Computed values

crystal; symmetry; theory; Fermi-level density of states [per eV per atom]
Mg3In4Ga; I4/mmm, No. 139; r²SCAN; 0.40
HfFe4Ir; F-43m, No. 216; r²SCAN; 0.68
CoPdAs4; P2/m, No. 10; r²SCAN; 0.21
Ti5NbIn2; I4/mmm; r²SCAN; 0.72
ScCr4Al8; I4/mmm, No. 139; r²SCAN; 0.32
SrCa2Pt7B2; R-3m, No. 166; r²SCAN; 0.20
YRhAl5; P4/mmm, No. 123; r²SCAN; 0.26
Ca2Pt4Al3Ge; P-4m2; r²SCAN; 0.51